PbSnF6 (R-3) | PBEsol | total spin moment per formula unit: 0.00 μB